Simulation summary

Crystal; Space group; Theory; Remark; Result
Ba2RuInO6; Fm-3m; HSEsol; not the ground state; total magnetization 3.0 μB per formula unit
Re3RuO; P-3m1; DFT-r2SCAN; -; total spin moment 0.00 μB per formula unit
Zn2SnS2Cl4; P42/nmc; r²SCAN+rVV10; -; total magnetic moment per formula unit 0.00 μB
K3Ni2O4; Cmcm; PBE+U; -; total magnetization 0.00 μB per formula unit
TaMoNi6; Pmm2; DFT-r2SCAN; -; total magnetic moment per formula unit 0.00 μB
Ca2Ni(CN2)N; Pmmm; r²SCAN+rVV10; -; total spin moment 0.00 μB per formula unit
Na3GdI6; C2/m; DFT-PBE; -; total spin moment 7.0 μB/formula unit
Pt3Bi4S2; P31m; r²SCAN+rVV10; -; magnetic moment per formula unit 0.00 μB
Co3Ga2Ge; Cmmm; DFT-r2SCAN; -; total magnetic moment per formula unit 0.00 μB
MgMnTeO6; P312; mTASK; not the ground state; total magnetic moment 3.00 μB/formula unit
SrCu9Zn2; I41/amd; DFT-r2SCAN; -; net moment 0.00 μB/formula unit
HgCdSbBr; Pmma; r²SCAN+rVV10; -; total spin moment 0.00 μB/formula unit
NaPd3O4; Pmmm; DFT-r2SCAN; -; total magnetic moment 0.00 μB/formula unit
LuFe4As2; P42/mnm; DFT-r2SCAN; -; total spin moment 10.52 μB per formula unit
Er(OH)Se; P3m1; r²SCAN+rVV10; 4f moments left out; total magnetization 0.00 μB per formula unit
Ba2Ir3O8; C2/m; r²SCAN+rVV10; the magnetic order is undecided; net magnetic moment 1.00 μB per formula unit
Cd2P2Se6; C2/m; r²SCAN+rVV10; -; total spin moment 0.00 μB/formula unit
LiZrAs; P63/mmc; DFT-r2SCAN; -; magnetic moment 0.00 μB per formula unit
Co2Fe3Ni2; R3m; DFT-PBEsol; another spin order may be lower; magnetic moment 8.60 μB/formula unit
Co3AuN; Pm-3m; DFT-r2SCAN; -; magnetic moment 5.05 μB per formula unit
Ir2Co5; R-3m; DFT-PBEsol; another spin order may be lower; total magnetization 8.55 μB per formula unit
CdGa4As4Se; R3m; DFT-r2SCAN; -; total spin moment 0.00 μB per formula unit
layered perovskite K2MnF4; -; DFT-PBEsol; other calculations of this phase find no net moment; magnetic moment 5.00 μB per formula unit
K2MnP2O7; P-421m; PBE+U; -; magnetic moment 0.00 μB/formula unit
Co2PtPd; P4/mmm; DFT (LDA); -; magnetic moment 4.32 μB per formula unit
BaLaAu2; Fm-3m; DFT-PBE; -; net magnetic moment 0.00 μB/formula unit
SrCa2H4Te; P3m1; DFT-r2SCAN; -; magnetic moment 0.00 μB per formula unit
KInI4; I222; DFT-r2SCAN; -; magnetic moment per formula unit 0.00 μB
Nb2CI2; P-3m1; r²SCAN+rVV10; -; net moment 0.00 μB/formula unit
Ti2Mo5Co; Pmmm; DFT-r2SCAN; another spin order may be lower; total spin moment 1.19 μB/formula unit
Co5Al4Ge; P4/mmm; PBEsol+SOC; other calculations of this phase find no net moment; net magnetic moment 1.27 μB/formula unit
KV4O10; Cmcm; r²SCAN+U; -; total spin moment per formula unit 1.00 μB